{"formula": "Nd₂MnGaO₆", "sg": "P2₁/c, no. 14", "case": "neutral O vacancy", "xc": "r2SCAN meta-GGA", "remark": "4f moments left out", "change of the net moment by a vacancy [μB]": 0.00}
{"formula": "YTa₃O₉", "sg": "P2₁/m, no. 11", "case": "neutral Ta vacancy", "xc": "r2SCAN meta-GGA", "change of the net moment by a vacancy [μB]": 1}
{"formula": "LiLaBi₂", "sg": "P4/nmm, no. 129", "case": "neutral La vacancy", "xc": "r²SCAN+rVV10", "change of the net moment by a vacancy [μB]": 0.00}